DFT results

- Sr3Pd2Au2Sn4 (space group Immm): r²SCAN Fermi-level DOS including spin-orbit effects 0.48 per eV per atom
- InPt2Pd2 (space group C2/c, #15): r²SCAN Fermi-level DOS including spin-orbit effects 0.60 per eV per atom
- ZnZrSb2 (space group Amm2, #38): r²SCAN Fermi-level DOS including spin-orbit effects 0.52 per eV per atom
- SnNiY (space group Pnma, #62): r²SCAN Fermi-level DOS including spin-orbit effects 0.52 per eV per atom
- SnAg4P10 (space group R3m, #160): r²SCAN Fermi-level DOS including spin-orbit effects 0.019 per eV per atom
- Sm2Ru3Sn5 (space group I-43m): r²SCAN (remark: 4f levels left out) Fermi-level DOS including spin-orbit effects 0.84 per eV per atom
- Sn2GaRh5 (space group Pbam, #55): r²SCAN Fermi-level DOS including spin-orbit effects 0.69 per eV per atom
- Mn2Hf3Si3 (space group Cmcm, #63): r²SCAN Fermi-level DOS including spin-orbit effects 0.54 per eV per atom, SOC-corrected cohesive energy 5.52 eV/atom
- Au4Ti3 (space group I4/mmm, #139): r²SCAN Fermi-level DOS including spin-orbit effects 0.51 per eV per atom
- La6Sb3As2Se (space group C2/m, #12): r2SCAN+rVV10 Fermi-level DOS including spin-orbit effects 0.22 per eV per atom
- PtLa2Si (space group Amm2, #38): r²SCAN Fermi-level DOS including spin-orbit effects 0.46 per eV per atom, SOC-corrected cohesive energy 5.39 eV/atom
- In7Sn5Bi (space group Cm): r²SCAN Fermi-level DOS including spin-orbit effects 0.43 per eV per atom
- GaSc5Te4 (space group I4/m, #87): r²SCAN Fermi-level DOS including spin-orbit effects 0.45 per eV per atom
- SrHfPt2 (space group P4/mmm): r²SCAN Fermi-level DOS including spin-orbit effects 0.53 per eV per atom
- KHgFe2I8 (space group P-1): r2SCAN+U+rVV10 Fermi-level DOS including spin-orbit effects 0.36 per eV per atom
- Sn2Al2Au5 (space group P-1, #2): r²SCAN Fermi-level DOS including spin-orbit effects 0.35 per eV per atom